Simulation summary

Within PET-OMAD-S (machine-learned potential), In2PBi (R3m, #160) is found to have a volume of the unit cell (hexagonal axes) of 373.6 Å³ and a number of atoms in the cell of 12.